Computed values

compound, space group, method, absorption edge at α = 10 μm⁻¹ [eV], reflectance at 589 nm [%], optical constant n at 589 nm, imaginary part of the refractive index at 589 nm, optical constant n at 193 nm, imaginary part of the refractive index at 193 nm
InCsF₂Cl₂, "P4/mmm, No. 123", HSE, 6.530, 5.242, 1.594, 0.000, 1.835, 0.141